At the hybrid DFT (HSE06) level, Pd₄Pt₅ (space group I4/mmm) shows a unit cell volume of 269.6 Å³ and a number of atoms in the cell of 18.

At the rMS-RPBEl level, AgAuO₂ (space group Pmmm) shows a volume of the unit cell of 63.36 Å³ and a number of atoms in the cell of 4.

At the DFT (r2SCAN) level, Fe₂Rh₃Sn (space group Cmmm) shows a unit cell volume (Z = 2) of 173.0 Å³.

At the PET-OMAD-S (machine-learned potential) level, InGa3P2As2 (space group Cm) shows a cell volume of 362.5 Å³ and a number of atoms in the cell of 16.

According to r²SCAN+U, BaPbLaFeO₆ (space group P1) has a cell volume of 139.3 Å³, a number of formula units Z of 1 and a volume per atom of 13.93 Å³.

At the DFT (r2SCAN) level, Zn2TeS (space group Cm) shows a unit cell volume (16 atoms) of 380.0 Å³.

At the DFT (PBEsol) level, YTh₃ (space group P-6m2) shows a cell volume V of 122.1 Å³ and a number of atoms in the cell of 4.

At the MACE-MPA-0 (machine-learned potential) level, SnSi₂O₆ (space group C2) shows a unit-cell volume (Z = 2) of 268.1 Å³.

According to DFT (LDA), Zr₃Co₄Si₄ (space group I4/mmm) has a cell volume V (22 atoms) of 299.9 Å³.

At the DFT (PBEsol) level, Ta₂V₄RhNi (space group Pm) shows a cell volume V (8 atoms) of 111.8 Å³.

At the DFT (r2SCAN) level, RbAuCl4 (space group C2/c) shows a conventional cell volume (Z = 4) of 715.9 Å³.

At the DFT (PBEsol) level, CdAlInTe₄ (space group I-4) shows a volume of the unit cell of 459.9 Å³ and a number of formula units Z of 2.

At the r²SCAN+rVV10 level, Na₅YO₄ (space group Immm) shows a volume of the conventional unit cell (20 atoms) of 281.8 Å³.

According to DFT (r2SCAN), Fe₂Al₅Ge₃ (space group P3m1) has a conventional cell volume (Z = 8) of 1340 Å³.

At the DFT (LDA) level, CoNi₃Si₈ (space group C2/m) shows a volume of the conventional unit cell (24 atoms) of 302.2 Å³.

At the SevenNet-l3i5 (machine-learned potential) level, In8Sn (space group I4/mmm) shows a unit cell volume of 498.9 Å³, a number of formula units Z of 2 and a volume per atom of 27.72 Å³.